Mn2WSi [Fm-3m, cubic] | DFT (r2SCAN) | total spin moment 0.00 μB/formula unit